When Sc4AsS2 (space group Cmcm, no. 63) is calculated with DFT (r2SCAN), the unit cell volume is 537.3 Å³, the number of atoms in the cell is 28 and the volume per atom is 19.19 Å³.
When AuSrO2 (space group C2/m, no. 12) is calculated with DFT (r2SCAN), the volume of the unit cell is 253.1 Å³ and the number of atoms in the cell is 16.
We ran DFT (r2SCAN) on Rh2SrSiGe (space group Cm, no. 8) and found that its volume of the unit cell (Z = 6) is 556.7 Å³ and its volume per atom is 18.56 Å³.
When AlGa4P4Sb (space group Imm2, no. 44) is calculated with r²SCAN-L, the unit cell volume is 437.3 Å³ and the number of formula units Z is 2.
When B1 BaTe is calculated with PET-OMAD-S (machine-learned potential), the volume of the conventional unit cell is 334.9 Å³ and the number of atoms in the cell is 8.
We ran DFT (PBEsol) on In2GaSbN4 (space group Amm2) and found that its conventional cell volume is 234.1 Å³ and its number of formula units Z is 2.
We ran hybrid DFT (HSE06) on GaAg3Ba2 (space group Pmm2, no. 25) and found that its cell volume V (Z = 1) is 180.4 Å³.
When InHg2AgTeSe3 (space group Cm, no. 8) is calculated with DFT (r2SCAN), the unit-cell volume (Z = 2) is 483.6 Å³ and the volume per atom is 30.23 Å³.
When CuSbSe2 (space group P21/m) is calculated with PBE+D3(BJ), the volume of the conventional unit cell (Z = 2) is 180.5 Å³.
We ran DFT (r2SCAN) on TmSb (space group Fm-3m) and found that its cell volume is 228.2 Å³ and its number of atoms in the cell is 8.
When Al2PAs (space group R3m, no. 160) is calculated with DFT (r2SCAN), the unit cell volume (hexagonal axes) is 259.7 Å³ and the number of formula units Z is 3.
We ran DFT (LDA) on MoW2Si6 (space group I4/mmm, no. 139) and found that its unit cell volume is 237.4 Å³ and its number of atoms in the cell is 18.
We ran DFT (r2SCAN) on Sc6GeS5 (space group C2/m) and found that its unit cell volume is 438.3 Å³ and its number of atoms in the cell is 24.
We ran DFT (r2SCAN) on MgLiBO3 (space group C2/c, no. 15) and found that its unit cell volume (48 atoms) is 452.6 Å³ and its volume per atom is 9.430 Å³.
We ran r²SCAN+D3 on LaAl3C3 (space group P63/mmc) and found that its volume of the unit cell (14 atoms) is 186.5 Å³ and its volume per atom is 13.32 Å³.
When Mg4Se3O (space group P-43m, no. 215) is calculated with r²SCAN+rVV10, the unit cell volume (8 atoms) is 171.4 Å³.
When Ga2InB3N6 (space group P3m1, no. 156) is calculated with PET-MAD-S 1.6 (machine-learned potential), the volume of the conventional unit cell (Z = 1) is 110.6 Å³.
We ran r²SCAN+rVV10 on MnNi (space group R-3m, no. 166) and found that its cell volume (hexagonal axes) is 143.9 Å³ and its number of atoms in the cell is 12.
We ran DFT (PBEsol) on NiRuSi2 (space group P21, no. 4) and found that its unit cell volume is 95.69 Å³ and its number of formula units Z is 2.
We ran GFN1-xTB (tight binding) on GaAl5As2P4 (space group Cm) and found that its unit cell volume is 418.1 Å³ and its number of atoms in the cell is 24.
When Zr2Ni2InSb (space group I-42d) is calculated with hybrid DFT (HSE06), the volume of the unit cell is 452.3 Å³ and the number of formula units Z is 4.
We ran r²SCANh on AlCu16B15OSe31 (space group P1, no. 1) and found that its cell volume V is 1087 Å³ and its number of atoms in the cell is 64.
When Pt5RuNi5Co (space group Pmmm, no. 47) is calculated with DFT (r2SCAN), the cell volume V (12 atoms) is 157.3 Å³ and the volume per atom is 13.11 Å³.
When FeAc2LiO6 (space group Fm-3m, no. 225) is calculated with r²SCAN+U, the volume of the unit cell is 474.0 Å³, the number of formula units Z is 4 and the volume per atom is 11.85 Å³.